Calculated properties

Q: What does vdW-DF-cx give for monoclinic SbTe$_{2}$S$_{6}$ (C2/m)?
A: The volume of the unit cell (18 atoms) is 429.8 Å³ and the volume per atom is 23.88 Å³.

Task: estimate the r²SCAN+rVV10 result for tetragonal CuGa$_{2}$AsTe$_{2}$ (I$\bar{4}$m2).
Answer: unit cell volume (Z = 2) 304.9 Å³

Task: estimate the MACE-MPA-0 (machine-learned potential) result for orthorhombic Y$_{3}$TaSe$_{7}$ (Cmcm).
Answer: unit-cell volume 1162 Å³, number of atoms in the cell 44 and volume per atom 26.41 Å³

Task: estimate the DFT (r2SCAN) result for cubic MgNbRuIr (F$\bar{4}$3m).
Answer: cell volume (Z = 4) 243.5 Å³

Task: estimate the hybrid DFT (HSE06) result for HfVC (Pmn21).
Answer: unit cell volume 79.96 Å³ and number of formula units Z 2

Q: What does r²SCAN+rVV10 give for In4As3P (P-43m)?
A: The volume of the unit cell is 219.4 Å³, the number of formula units Z is 1 and the volume per atom is 27.43 Å³.

Task: estimate the hybrid DFT (HSE06) result for cubic copper tantalum sulfide (P$\bar{4}$3m).
Answer: cell volume (Z = 1) 153.2 Å³

Task: estimate the r²SCAN+rVV10 result for In2SiF6 (Fmmm).
Answer: unit cell volume 568.1 Å³ and number of formula units Z 4

Task: estimate the DFT (r2SCAN) result for tetragonal Ti$_{2}$Ir$_{5}$AlB$_{2}$ (P4/mbm).
Answer: volume of the conventional unit cell 255.8 Å³ and number of atoms in the cell 20

Q: What does r²SCANh give for tetragonal Li$_{2}$Ni$_{5}$MnO$_{8}$ (P4$_{1}$22)?
A: The conventional cell volume is 561.3 Å³ and the number of formula units Z is 4.

Q: What does r²SCAN-L give for Ba2FeO3 (Immm)?
A: The unit-cell volume is 204.7 Å³ and the number of formula units Z is 2.

Task: estimate the SOGGA result for tetragonal Ti$_{4}$CN$_{2}$ (I$\bar{4}$m2).
Answer: cell volume 150.1 Å³ and number of atoms in the cell 14

Task: estimate the r²SCAN+U result for tetragonal calcium ferrite (I$\bar{4}$).
Answer: cell volume (14 atoms) 213.5 Å³ and volume per atom 15.25 Å³

Q: What does PET-OMAD-S (machine-learned potential) give for rhombohedral LaAlO3 (R-3c)?
A: The conventional cell volume (hexagonal axes) is 329.2 Å³ and the number of formula units Z is 6.

Q: What does PET-OMAD-S (machine-learned potential) give for tetragonal HfSc$_{3}$Ga$_{4}$Sb$_{4}$ (I4mm)?
A: The unit cell volume is 507.8 Å³, the number of atoms in the cell is 24 and the volume per atom is 21.16 Å³.

Task: estimate the optB86b-vdW result for tetragonal TiNbN (P4/nmm).
Answer: cell volume V (Z = 2) 76.50 Å³ and volume per atom 12.75 Å³